Simulation summary

r2SCAN shifted to the HSE06 gap predicts that trigonal CuAcAsH (P3m1) has a n_o(589 nm) of 4.56 and a refractive index at 589 nm for light polarized along c of 5.40.
r²SCAN predicts that cubic Nb₆GeSb (Pm3̄) has an atomic volume of 18 Å3/atom.